DFT results

* Sn₃GeSe₄ in P2/c, No. 13: DFT-PBEsol E_form -0.39 eV atom⁻¹
* RbTl2RuF8 in P2/m: DFT (r2SCAN) rubidium 4p occupation number per atom 6.0, band center ε_4p − E_VBM of occupied Rb states -8.60 eV, thallium 6s occupation number per atom 1.8, band center ε_6s − E_VBM of occupied Tl states -2.42 eV, thallium 6p occupation number per atom 0.4, band center ε_6p − E_VBM of occupied Tl states -2.56 eV
* I41/amd YSi2(001) on Pm-3m SrTiO3(100): r2SCAN+rVV10 shortest interatomic distance across the interface 1.83 angstrom, interface dipole 0.229 eV
* Rb₂S₃ in Cmc2₁, No. 36, free carriers (electrons): HSE06 with spin–orbit coupling absolute Seebeck coefficient S(T = 900 K) at doping level N = 1e+18 cm⁻³ -628 μV/K, absolute Seebeck coefficient S(T = 900 K) at doping level N = 1e+19 cm⁻³ -430 μV/K, absolute Seebeck coefficient S(T = 900 K) at doping level N = 1e+20 cm⁻³ -237 μV/K, absolute Seebeck coefficient S(T = 900 K) at doping level N = 1e+21 cm⁻³ -75 μV/K
* Y₃N₂ in R-3m, No. 166: r2SCAN+rVV10 modulus of elasticity in shear 49.3 GPa, elastic modulus (E) 127 GPa, transverse contraction ratio 0.29, mass per unit volume 5.34 g/cc, bulk modulus −V(∂P/∂V) 101 GPa, universal anisotropy index (5G_V/GR + KV/KR − 6) 3.1
* Mg8ZnN6 in P63/mcm, electrons: HSE06 with spin–orbit coupling absolute Seebeck coefficient S(T = 600 K) at doping level N = 1e+18 cm⁻³ -379 μV/K, absolute Seebeck coefficient S(T = 600 K) at doping level N = 1e+19 cm⁻³ -192 μV/K, absolute Seebeck coefficient S(T = 600 K) at doping level N = 1e+20 cm⁻³ -60 μV/K
* orthorhombic GeSe, ε = +1% along [010], all other strain components zero: r2SCAN+rVV10 min. optical phonon freq. at Γ (imag. as negative) 32.87 cm-1
* tetragonal HgCdTe₂ (100) [zincblende (110)] on top of orthorhombic Mg₂SiO₄ (010): r2SCAN+rVV10 with HSE06 band edges valence band offset (HgCdTe₂ relative to Mg₂SiO₄) 2.59 eV, conduction band offset (HgCdTe₂ relative to Mg₂SiO₄) -3.76 eV